Calculated properties

With rVV10, we obtain for C₁₂H₈Br₂AgN₄ in P1̄ a volume of the conventional unit cell (27 atoms) of 335.8 Å³. With MACE-MPA-0 (machine-learned potential), we obtain for Ge1 Nb2 Ni2 Si1 in Imma a cell volume of 340.3 Å³ and a number of formula units Z of 4. Calculations on Ni6 Sc12 Si1 in Im3̄ with DFT-r2SCAN yield a unit-cell volume of 712.1 Å³ and a number of atoms in the cell of 38. Calculations on α-silicon nitride with PET-OMat-S (machine-learned potential) yield a volume of the conventional unit cell of 298.7 Å³, a number of formula units Z of 4 and a volume per atom of 10.67 Å³. Calculations on Pt3 S6 Se4 V2 in P3m1 with r2SCAN+D3(BJ) yield a unit cell volume of 291.2 Å³, a number of formula units Z of 1 and a volume per atom of 19.41 Å³. Calculations on L11 CuNi in R-3m with DFT (LDA) yield a unit cell volume (hexagonal axes) of 62.52 Å³ and a number of formula units Z of 3. Calculations on TaMnAu6 in C2/m with DFT-PBEsol yield a conventional cell volume (16 atoms) of 266.4 Å³. With LAK, we obtain for N6 Nb3 Ta2 V1 in P6̄m2 a unit cell volume (12 atoms) of 129.0 Å³. Calculations on B2 TaRu in Pm-3m with AM05 yield a unit cell volume of 30.80 Å³ and a number of atoms in the cell of 2. Calculations on Sr2LaCu in P4mm with DFT-PBEsol yield a volume of the unit cell of 139.8 Å³ and a number of atoms in the cell of 4. Calculations on CdHgC4N4S4 in I-4 with r2SCAN+SOC yield a unit cell volume of 574.1 Å³ and a number of formula units Z of 2. Calculations on TiPd4Zn3 in I4/mmm with DFT-r2SCAN yield a cell volume V (16 atoms) of 228.6 Å³. Calculations on Co1 Cu1 Ni1 Sn2 in P3m1 with AM05 yield a cell volume V (5 atoms) of 76.58 Å³. Calculations on Co3 Pt1 Si4 in R3 with GFN1-xTB (tight binding) yield a conventional cell volume (hexagonal axes) of 301.7 Å³, a number of formula units Z of 3 and a volume per atom of 12.57 Å³. With DFT-r2SCAN, we obtain for Li1 O6 Ta1 Te1 in P3̄1c a cell volume of 189.2 Å³ and a number of formula units Z of 2. With r2SCAN+rVV10, we obtain for Co1 Ga1 Te5 Y1 in P4/nmm a unit cell volume of 407.8 Å³ and a number of formula units Z of 2.